When fluorine at an interstitial site in YHf3N4 (P6_3/mmc) is calculated with DFT (PBEsol), the binding energy of an extra fluorine atom to the host lattice is 1.73 eV, the effective volume of one added fluorine atom is 10.2 Å³ and the net cell magnetic moment change ΔM for one added F atom is 0.00 μ_B.

We ran r2SCAN meta-GGA on GeOsS (Pmn2_1) and found that its closest Os–S contact distance is 2.33 Å and its closest Ge–Os contact distance is 2.38 Å.

We ran r2SCAN shifted to the HSE06 gap on YScSe3 (Pnma) and found that its computed optical absorption onset relative to Eg is 0.36 eV, its direct-transition absorption onset at α = 10 × 10⁴ cm⁻¹ is 2.77 eV, its α_dir(589 nm) is 0.00 per μm and its maximum theoretical PV efficiency for a 0.5-micrometer-thick absorber (direct absorption only) is 10.9 %.

When TiSe3 (P2_1/m) (+3.6% shear strain between [010] and [100]) is calculated with rVV10, the D(E) averaged from about 0.2 eV below to about 0.2 eV above EF is 0.195 states/eV per atom, the E_strain is 1.784 meV atom⁻¹ and the σ_shear is 0.741 GPa.

When Ti2Co12P7 (P-6) is calculated with r2SCAN meta-GGA, the mean atomic volume is 11.1 A^3/atom.

We ran r2SCAN+rVV10 on ordered LaAs0.25P0.75 (Cmmm) and found that its solar absorptivity of the opaque material is 66 %, its luminous transmittance T_lum for a 10 nm thin film is 48 %, its hyperbolic bandwidth is 0.00 eV and its interband ε2 averaged over 800–2500 nm is 9.3.

When C2H3N5O2 (P2_12_12_1) is calculated with r2SCAN+SOC, the VB spin splitting is 1 meV and the spin-splitting energy ΔE (CB) is 0.00 meV.

When the Cu3O4 (1 1 0) surface (Fm-3m) is calculated with r2SCAN meta-GGA, the vacuum work function is 6.17 eV.

We ran r2SCAN meta-GGA on K2MoH7 (C2/c) and found that its closest Mo–H contact distance is 1.76 Å, its H–H nearest-neighbor distance is 1.80 Å and its closest K–H contact distance is 2.57 Å.

When ordered Cs0.5Rb0.5SnBi (P3m1) is calculated with r2SCAN+rVV10, the energy above the convex hull is 6 meV atom⁻¹, the cohesive energy is 2.64 eV/atom, the ρ is 5.84 g cm⁻³ and the formation energy with SOC is -0.356 eV/atom.

We ran HSE06 hybrid DFT on TlZnScF6 (Imma) and found that its computed minimum direct band gap is 6.04 eV, its computed band gap in the presence of spin-orbit coupling is 5.76 eV and its computed Eg^dir (with SOC) is 5.76 eV.

When a missing fluorine atom in SrZrF6 (Cmme) (site 16o at 0.19 0.13 0.74) is calculated with DD-RSH-CAM, the (+/0) level relative to the valence band maximum is 10.06 eV, the (+/0) level's depth below the conduction band minimum is 2.53 eV, the (0/−) level relative to the valence band maximum is 10.59 eV and the (0/−) level's depth below the conduction band minimum is 1.99 eV.

We ran r2SCAN+rVV10 on Pm-3m LaB6(111) on Fm-3m Li2S(111) and found that its minimum interfacial distance is 2.30 Å and its interface dipole is 0.688 eV.

We ran r2SCAN meta-GGA on Ba3LaRuIrO9 (P6_3mc) and found that its computed VBM–CBM gap is 0.26 eV.

We ran r2SCAN+rVV10 on AuAsSe (Cm) (at 600 K) and found that its phonon frequency below which 50% of the heat is carried for a grain size of 100 nm is 50 cm^-1 and its phonon frequency below which 90% of the heat is carried for a grain size of 100 nm is 81 cm^-1.

When Ba2MgSn6 (P-3m1) is calculated with r2SCAN meta-GGA, the shear elastic modulus is 18.9 GPa, the elastic modulus is 49.0 GPa, the Poisson's coefficient ν is 0.30, the ρ is 6.13 g cm⁻³, the bulk modulus (K) is 40.3 GPa and the AU is 0.26.

When SrNiRuGe2 (I-4m2) is calculated with r2SCAN meta-GGA (remark: without LO-TO splitting), the highest optical phonon frequency at Γ is 284 cm^-1.

When ScHf2TiP4 (P2/m) is calculated with r2SCAN meta-GGA, the absolute value of the spin moment μS at the Ti site (SOC included) is 0.47 μ_B.

We ran HSE06 hybrid DFT on LiBa3SrBi3O12 (R-3m) (remark: doubtful: the cell and its end members may not have kept one structure) and found that its mixing energy relative to LiBa4Bi3O12 and LiSr4Bi3O12 in the Im-3m structure is 1.073 meV atom⁻¹.

When the Mo5Mn6Si8 (1 0 0) surface (Pnma) is calculated with r2SCAN meta-GGA (remark: on (100), next to Mo and Si), the E_ads(dissociated H2, adjacent fragments, r2SCAN) is -0.82 eV.

When AcO(OH) (P21) is calculated with r2SCAN meta-GGA, the conduction-band effective mass is 0.41 m0.

When FeCo2Pt (I4/mmm) is calculated with r2SCAN meta-GGA, the net magnetic moment μ is 1.81 μ_B/atom.

We ran HSE06 hybrid DFT on PtSi(001)/Si(001), H interstitial at the interface (0.84×10¹⁴ per cm²) (remark: another sort of site lies lower; an idealized interface; the same calculation in r2SCAN failed its lab check) and found that its ΔE (interstitial in Si bulk minus main interface site) is 1.53 eV, its ΔE (main interface site → interfacial interstitial site) is 0.00 eV and its energy of the interstitial configuration in the interior of the PtSi layer, measured from the primary interface site is 1.49 eV.

When AgAuSe (C2/m) is calculated with HSE06 with spin-orbit coupling, the HSE06 band gap reduction due to spin-orbit coupling is 0.00 eV.

We ran r2SCAN+D3(BJ) on ordered InGaTe1.5Se1.5 (Cm) and found that its conduction-band effective mass is 0.14 m0.

When NiIn2 (Fm-3m) is calculated with DFT-LDA, the elastic stiffness c44 is 38.67 GPa, the ν (Hill average) is 0.321, the longitudinal acoustic velocity (polycrystalline average) is 4.306 km/s, the polycrystalline transverse sound velocity is 2.212 km/s and the ΘD (elastic) is 278.5 K.

When Y2AgS (Cmcm) is calculated with r2SCAN meta-GGA, the superconducting gap Δ is 0.026 meV, the London penetration depth λL is 68 nm, the superconducting coherence length is 2600 nm, the γ (with electron-phonon mass enhancement) is 6.7 mJ/(K² mol of formula units), the DOS at EF summed over both spin channels is 0.51 per eV per atom and the plasma energy ħω_p is 3.4 eV.

When TiMoTaC3 (C2/m) is calculated with r2SCAN meta-GGA, the unit-cell parameter a is 5.371 Å, the unit cell dimension b is 9.320 Å, the length of lattice vector c is 5.366 Å, the ρ is 9.465 g cm⁻³, the mean nearest-neighbor separation is 2.178 Å and the β angle of the conventional unit cell is 109.5 degrees.

When IrCuIn4 (P4/mmm) is calculated with r2SCAN meta-GGA, the hyperbolic bandwidth is 0.00 eV and the interband ε2 averaged over 800–2500 nm is 32.

When KBaHgSbO6 (F-43m) is calculated with r2SCAN+rVV10, from the Fermi surface, the ⟨ħω_p⟩ is 2.57 eV.

We ran r2SCAN+rVV10 on a-Se85Si15 (remark: a learned potential made the glass; this method failed its lab check; its conductivities tend to be low) and found that its κAF at 600 K is 0.127 W/(m K).

When TlCd(NO2)3 (R3) is calculated with r2SCAN meta-GGA, the no is 1.812 and the refractive index for polarisation parallel to the c-axis is 1.817.